DFT results

With r2SCAN with HSE06's shift, we obtain for amorphous Si55Al45 oxynitride with 46% N (remark: a learned potential made the glass) a computed Tauc gap of 5.169 eV and a real part of the refractive index at 633 nm of 1.797.